DFT results

Sr$_{2}$MnZnO$_{2}$Se$_{2}$ (P3m1) was studied in DFT (r2SCAN) (remark: another spin order may be lower), where its total spin moment equals 5.00 μB per formula unit. Ge3SiO8 (P-421m) was studied in DFT (r2SCAN), where its magnetic moment per formula unit equals 0.00 μB. Within DFT-PBEsol, scandium titanium oxide (ScTiO$_{3}$) (R-3c) (remark: another spin order may be lower) is found to have a total spin moment of 0.97 μB per formula unit. Hg$_{3}$S$_{2}$Cl$_{2}$ (Cmcm) was studied in DFT (r2SCAN), where its total spin moment equals 0.00 μB/formula unit.